Calculated properties

| crystal | symmetry | functional | result |
|---|---|---|---|
| Sr2Mg3ZnGe4 | P-4m2, tetragonal | r²SCAN | E above hull 73 meV/atom; crystal binding energy relative to isolated atoms 3.01 eV atom⁻¹; DOS at EF 0.19 per eV per atom; band-structure Sommerfeld coefficient γ_band 4.5 mJ/(mol K²); mass density 4.45 g/cc |
| ScCo4Al | F-43m, cubic | r²SCAN | E above hull 53 meV/atom; crystal binding energy relative to isolated atoms 4.68 eV atom⁻¹; DOS at EF 1.08 per eV per atom; band-structure Sommerfeld coefficient γ_band 15.30 mJ/(mol K²); mass density 6.59 g/cc |
| Y3Au4Ga4 | Immm, orthorhombic | r²SCAN | E above hull 31 meV/atom; crystal binding energy relative to isolated atoms 4.17 eV atom⁻¹; DOS at EF 0.39 per eV per atom; band-structure Sommerfeld coefficient γ_band 10.1 mJ/(mol K²); mass density 9.91 g/cc; spin-orbit-corrected formation energy per atom -0.801 eV atom⁻¹ |
| MnFe4Ga | P-1, triclinic | r²SCAN | E above hull 50 meV/atom; crystal binding energy relative to isolated atoms 4.17 eV atom⁻¹; DOS at EF 0.57 per eV per atom; band-structure Sommerfeld coefficient γ_band 8.10 mJ/(mol K²); mass density 7.70 g/cc |